Computed values

cesium copper arsenide Cs₅CuAs₂ (R3̄m) by PET-OMat-S+D3(BJ) (machine-learned potential) -> conventional cell volume (hexagonal axes) 911.8 Å³, number of formula units Z 3
BeGeSb₂ (R3m) by PBEsol -> conventional cell volume (hexagonal axes, 12 atoms) 301.7 Å³